compound  symmetry  case  theory  remark  result
ordered Mg0.2Cd0.8Te  #160  N(Te) defect, 3a site at x = 0, y = 0, z = 0.35, growth conditions giving the lowest defect formation energy  r2SCAN+rVV10 with HSE06 band edges  -  formation energy with Fermi level at valence band top (charge +1) 3.23 eV; formation energy with Fermi level at valence band top (charge 0) 2.68 eV; formation energy with Fermi level at valence band top (charge -1) 2.77 eV
NiSiSe  #29  -  r2SCAN  -  electrons per atom (filled shells, Ni 3d) 8.8; band centre from the valence band top (filled shells, Ni 3d) -2.33 eV; electrons per atom (filled shells, Si 3p) 2.6; band centre from the valence band top (filled shells, Si 3p) -3.56 eV; electrons per atom (filled shells, Se 4p) 4.4; band centre from the valence band top (filled shells, Se 4p) -3.79 eV
CdSr2S3  #71  -  PBEsol  -  elastic Debye temperature 285.6 K
In2Ag6Mg  #136  -  r2SCAN  -  field gradient Vzz (Mg) 0.24 ×10²¹ V/m²; field gradient's asymmetry (Mg) 0.52; quadrupole coupling size (Mg) 1.14 MHz; highest NQR line (Mg) 0.327 MHz; field gradient Vzz (In) 0.48 ×10²¹ V/m²; field gradient's asymmetry (In) 0.06
Bi6Ba5O18  #15  -  r2SCAN  -  contrast of the reflectance between polarisations at 633 nm 1 points; mean ε2 of the transitions between bands from 800 to 2500 nm 3.7; mean absorption of a small sphere in water from 700 to 1350 nm 36.2 μm² per μm³; mean absorption of a small sphere in water from 400 to 700 nm 8.9 μm² per μm³
SiAs12O20  #82  (001) surface  r2SCAN  may be polar  surface energy 0.48 J/m²
PrK2Br5  #62  -  r2SCAN+rVV10  -  rms displacement along one axis at 0 K (K) 0.068 Å; rms displacement along one axis at 0 K (Pr) 0.039 Å; rms displacement along one axis at 0 K (Br) 0.052 Å
SrB2C2  #140  -  r2SCAN  -  elastic constant (C11) 381 GPa; elastic constant (C12) 194 GPa; elastic constant (C13) 23.1 GPa; elastic constant (C33) 162 GPa; elastic constant (C44) 61.3 GPa; elastic constant (C66) 205 GPa
Co2NiTe6  #162  -  r2SCAN+rVV10  -  interband ε2 (0.5 eV) 32; interband ε2 (0.75 eV) 27; interband ε2 (1 eV) 29; interband ε2 (1.25 eV) 25; interband ε2 (1.5 eV) 22; interband ε2 (2 eV) 21
CsCN3  #2  -  HSEsol  -  net moment 0.00 μB per atom
Sc6TeO12  #148  -  PBEsol  -  hole mass (harmonic mean over directions) 1.441 m_e
Sr2Au2Al  C2/m  -  r2SCAN  -  elastic constant (C44) 12.8 GPa; elastic constant (C55) 16.1 GPa; elastic constant (C66) 21.5 GPa; elastic constant (C15) -5.4 GPa; elastic constant (C25) 0.2 GPa; elastic constant (C35) -4.1 GPa